First-principles data

Q: What does r2SCAN+rVV10 give for KBeScTe<sub>3</sub> (Cmcm, No. 63)?
A: The field gradient Vzz (K) is -0.26 ×10²¹ V/m², the field gradient's asymmetry (K) is 0.53, the quadrupole coupling size (K) is 0.381 MHz, the highest NQR line (K) is 0.199 MHz, the field gradient Vzz (Be) is 0.182 ×10²¹ V/m² and the field gradient's asymmetry (Be) is 0.97.

Q: What does DFT (r2SCAN) give for scheelite-type EuMoO<sub>4</sub>?
A: The field gradient Vzz (Eu) is -6.19 ×10²¹ V/m², the field gradient's asymmetry (Eu) is 0.00, the quadrupole coupling size (Eu) is 135 MHz, the highest NQR line (Eu) is 40.6 MHz, the field gradient Vzz (Mo) is 4.80 ×10²¹ V/m² and the field gradient's asymmetry (Mo) is 0.00.

Task: estimate the DFT (r2SCAN) result for Sc<sub>4</sub>SnC<sub>2</sub>Bi (P-6m2, No. 187).
Answer: field gradient Vzz (Sn) -40.0 ×10²¹ V/m², field gradient's asymmetry (Sn) 0.00, field gradient Vzz (C) 0.53 ×10²¹ V/m², field gradient's asymmetry (C) 0.00, field gradient Vzz (Bi) -80.1 ×10²¹ V/m² and field gradient's asymmetry (Bi) 0.00

Task: estimate the DFT (r2SCAN) result for HfPd<sub>12</sub>In<sub>3</sub> (P4/mmm, No. 123).
Answer: field gradient Vzz (Hf) -0.59 ×10²¹ V/m², field gradient's asymmetry (Hf) 0.00, quadrupole coupling size (Hf) 48.4 MHz and highest NQR line (Hf) 10.4 MHz

Q: What does DFT (r2SCAN) give for Pt<sub>5</sub>Zn<sub>2</sub>Sn (Pbam, No. 55)?
A: The field gradient Vzz (Zn) is 2.38 ×10²¹ V/m², the field gradient's asymmetry (Zn) is 0.63, the quadrupole coupling size (Zn) is 7.01 MHz, the highest NQR line (Zn) is 1.97 MHz, the field gradient Vzz (Sn) is -10.9 ×10²¹ V/m² and the field gradient's asymmetry (Sn) is 0.97.

Q: What does r2SCAN+rVV10 give for Rb<sub>2</sub>HgBrCl<sub>3</sub> (Immm, No. 71)?
A: The field gradient Vzz (Rb) is -1.90 ×10²¹ V/m², the field gradient's asymmetry (Rb) is 0.25, the quadrupole coupling size (Rb) is 6.12 MHz, the highest NQR line (Rb) is 3.09 MHz, the field gradient Vzz (Br) is 29.7 ×10²¹ V/m² and the field gradient's asymmetry (Br) is 0.12.

Task: estimate the DFT (r2SCAN) result for MgPtZn (Imma, No. 74).
Answer: field gradient Vzz (Mg) 0.60 ×10²¹ V/m², field gradient's asymmetry (Mg) 0.36, quadrupole coupling size (Mg) 2.87 MHz, highest NQR line (Mg) 0.840 MHz, field gradient Vzz (Zn) -8.93 ×10²¹ V/m² and field gradient's asymmetry (Zn) 0.93

Task: estimate the DFT (r2SCAN) result for TaPt<sub>2</sub>Cu<sub>2</sub> (C2/m, No. 12).
Answer: field gradient Vzz (Ta) 19.5 ×10²¹ V/m², quadrupole coupling size (Ta) 1494 MHz, highest NQR line (Ta) 320 MHz, field gradient Vzz (Cu) -2.43 ×10²¹ V/m² and field gradient's asymmetry (Cu) 0.76

Task: estimate the DFT (r2SCAN) result for Y<sub>2</sub>HfPt<sub>3</sub>Si<sub>4</sub> (P-4m2, No. 115).
Answer: field gradient Vzz (Y) 2.92 ×10²¹ V/m², field gradient's asymmetry (Y) 0.84 and field gradient's asymmetry (Hf) 0.00

Task: estimate the DFT (r2SCAN) result for Sr<sub>6</sub>Pd<sub>2</sub>Zn (P-31m, No. 162).
Answer: field gradient Vzz (Sr) 4.73 ×10²¹ V/m², field gradient's asymmetry (Sr) 0.84, quadrupole coupling size (Sr) 34.8 MHz, highest NQR line (Sr) 5.46 MHz, field gradient Vzz (Pd) 0.14 ×10²¹ V/m² and field gradient's asymmetry (Pd) 0.00

Q: What does r2SCAN+U give for RbMnCl<sub>3</sub>·2H<sub>2</sub>O (P-1, No. 2)?
A: The field gradient Vzz (Rb) is 2.75 ×10²¹ V/m², the field gradient's asymmetry (Rb) is 0.58, the quadrupole coupling size (Rb) is 8.89 MHz, the highest NQR line (Rb) is 4.69 MHz, the field gradient Vzz (Mn) is -2.03 ×10²¹ V/m² and the field gradient's asymmetry (Mn) is 0.15.

Q: What does DFT (r2SCAN) give for BaCaGa2Al2 (P-3m1)?
A: The field gradient Vzz (Ba) is -6.80 ×10²¹ V/m², the field gradient's asymmetry (Ba) is 0.00, the quadrupole coupling size (Ba) is 38.8 MHz, the highest NQR line (Ba) is 19.4 MHz, the field gradient Vzz (Ca) is -0.14 ×10²¹ V/m² and the field gradient's asymmetry (Ca) is 0.00.

Task: estimate the DFT (r2SCAN) result for Sc8AsSe4S3 (R-3m).
Answer: field gradient Vzz (As) -0.48 ×10²¹ V/m², field gradient's asymmetry (As) 0.00, quadrupole coupling size (As) 3.63 MHz, highest NQR line (As) 1.81 MHz, field gradient Vzz (S) 0.58 ×10²¹ V/m² and field gradient's asymmetry (S) 0.19

Q: What does r2SCAN+rVV10 give for KHg<sub>2</sub>ScCl<sub>8</sub> (P-1, No. 2)?
A: The field gradient Vzz (K) is -2.12 ×10²¹ V/m², the field gradient's asymmetry (K) is 0.17, the quadrupole coupling size (K) is 3.09 MHz, the highest NQR line (K) is 1.55 MHz, the field gradient Vzz (Sc) is 4.70 ×10²¹ V/m² and the field gradient's asymmetry (Sc) is 0.51.

Task: estimate the DFT (r2SCAN) result for CrN (I4<sub>1</sub>md, No. 109).
Answer: field gradient Vzz (Cr) 0.75 ×10²¹ V/m², field gradient's asymmetry (Cr) 0.19, quadrupole coupling size (Cr) 2.72 MHz, highest NQR line (Cr) 1.37 MHz, field gradient Vzz (N) 0.83 ×10²¹ V/m² and field gradient's asymmetry (N) 0.83

Q: What does DFT (r2SCAN) give for Ba2LuO3Br (P4/nmm)?
A: The field gradient Vzz (Lu) is 26.6 ×10²¹ V/m², the field gradient's asymmetry (Lu) is 0.00, the quadrupole coupling size (Lu) is 2245 MHz, the highest NQR line (Lu) is 481 MHz, the field gradient Vzz (Br) is 3.54 ×10²¹ V/m² and the field gradient's asymmetry (Br) is 0.00.

Q: What does r2SCAN+rVV10 give for CaTi8S16 (P-3m1)?
A: The field gradient Vzz (Ca) is -2.79 ×10²¹ V/m², the field gradient's asymmetry (Ca) is 0.00, the quadrupole coupling size (Ca) is 2.75 MHz and the highest NQR line (Ca) is 0.589 MHz.

Q: What does r2SCAN+rVV10 give for NaTlCd<sub>2</sub>Cl<sub>6</sub> (C2/c, No. 15)?
A: The field gradient Vzz (Cd) is -7.20 ×10²¹ V/m² and the field gradient's asymmetry (Cd) is 0.61.

Task: estimate the DFT (r2SCAN) result for MgRh4B4 (P42/nmc).
Answer: field gradient Vzz (B) -0.48 ×10²¹ V/m², field gradient's asymmetry (B) 0.81, quadrupole coupling size (B) 0.468 MHz and highest NQR line (B) 0.258 MHz

Q: What does r2SCAN+U give for Sr4CaYCu4Co2O14 (C2/m)?
A: The field gradient Vzz (Cu) is -8.25 ×10²¹ V/m², the field gradient's asymmetry (Cu) is 0.11, the quadrupole coupling size (Cu) is 43.9 MHz, the highest NQR line (Cu) is 22.0 MHz, the field gradient Vzz (Co) is 5.30 ×10²¹ V/m² and the field gradient's asymmetry (Co) is 0.74.

Q: What does r2SCAN+rVV10 give for PbCdInCl5 (C2/c)?
A: The field gradient Vzz (Pb) is -12.2 ×10²¹ V/m², the field gradient's asymmetry (Pb) is 0.32, the field gradient Vzz (Cd) is -4.88 ×10²¹ V/m², the field gradient's asymmetry (Cd) is 0.23, the field gradient Vzz (In) is 6.81 ×10²¹ V/m² and the field gradient's asymmetry (In) is 0.45.

Q: What does DFT (r2SCAN) give for CsBaF<sub>3</sub> (C2/c, No. 15)?
A: The field gradient Vzz (Cs) is -5.96 ×10²¹ V/m², the field gradient's asymmetry (Cs) is 0.79, the quadrupole coupling size (Cs) is 0.494 MHz and the highest NQR line (Cs) is 0.099 MHz.

Q: What does r2SCAN+rVV10 give for InSn3Te4 (P4/mmm)?
A: The field gradient Vzz (In) is 1.49 ×10²¹ V/m², the field gradient's asymmetry (In) is 0.00, the quadrupole coupling size (In) is 27.8 MHz and the highest NQR line (In) is 4.64 MHz.

Q: What does r2SCAN+rVV10 give for CaZrBi<sub>2</sub> (R-3m, No. 166)?
A: The field gradient Vzz (Ca) is 0.21 ×10²¹ V/m², the field gradient's asymmetry (Ca) is 0.00, the quadrupole coupling size (Ca) is 0.208 MHz, the highest NQR line (Ca) is 0.045 MHz, the field gradient Vzz (Zr) is -2.73 ×10²¹ V/m² and the field gradient's asymmetry (Zr) is 0.00.

Task: estimate the DFT (r2SCAN) result for Y<sub>6</sub>Fe (Pnma, No. 62).
Answer: field gradient Vzz (Fe) 1.31 ×10²¹ V/m² and field gradient's asymmetry (Fe) 0.29

Task: estimate the DFT (r2SCAN) result for Ti<sub>4</sub>Nb<sub>3</sub>In (P4/mmm, No. 123).
Answer: field gradient Vzz (Ti) -1.15 ×10²¹ V/m², field gradient's asymmetry (Ti) 0.41, quadrupole coupling size (Ti) 6.88 MHz, highest NQR line (Ti) 1.45 MHz, field gradient Vzz (In) 0.33 ×10²¹ V/m² and field gradient's asymmetry (In) 0.00

Q: What does DFT (r2SCAN) give for LaMn<sub>2</sub>B<sub>6</sub> (Immm, No. 71)?
A: The field gradient Vzz (La) is 18.7 ×10²¹ V/m², the field gradient's asymmetry (La) is 0.39, the quadrupole coupling size (La) is 92.9 MHz, the highest NQR line (La) is 19.6 MHz, the field gradient Vzz (Mn) is -2.25 ×10²¹ V/m² and the field gradient's asymmetry (Mn) is 0.71.

Task: estimate the DFT (r2SCAN) result for YPd<sub>2</sub>Ag<sub>3</sub> (P6/mmm, No. 191).
Answer: field gradient Vzz (Y) 10.5 ×10²¹ V/m², field gradient's asymmetry (Y) 0.00, field gradient Vzz (Pd) -4.99 ×10²¹ V/m², field gradient's asymmetry (Pd) 0.00, quadrupole coupling size (Pd) 79.7 MHz and highest NQR line (Pd) 23.9 MHz

Q: What does r2SCAN+U give for KCoTeO<sub>6</sub> (P312, No. 149)?
A: The field gradient Vzz (K) is -2.26 ×10²¹ V/m², the field gradient's asymmetry (K) is 0.00, the quadrupole coupling size (K) is 3.29 MHz, the highest NQR line (K) is 1.64 MHz, the field gradient Vzz (Co) is -15.7 ×10²¹ V/m² and the field gradient's asymmetry (Co) is 0.00.

Q: What does r2SCAN+rVV10 give for C24H10Cl4N2 (C2/c)?
A: The field gradient Vzz (N) is -8.24 ×10²¹ V/m², the field gradient's asymmetry (N) is 0.16, the quadrupole coupling size (N) is 4.07 MHz and the highest NQR line (N) is 3.22 MHz.

Task: estimate the r2SCAN+rVV10 result for PaI<sub>3</sub>Br (C2/m, No. 12).
Answer: field gradient Vzz (Br) -13.8 ×10²¹ V/m², field gradient's asymmetry (Br) 0.37, quadrupole coupling size (Br) 103 MHz and highest NQR line (Br) 52.6 MHz

Q: What does DFT (r2SCAN) give for Ca<sub>2</sub>Ir<sub>2</sub>Ga<sub>3</sub> (C2/m, No. 12)?
A: The field gradient Vzz (Ca) is -3.84 ×10²¹ V/m², the field gradient's asymmetry (Ca) is 0.35, the quadrupole coupling size (Ca) is 3.79 MHz and the highest NQR line (Ca) is 0.801 MHz.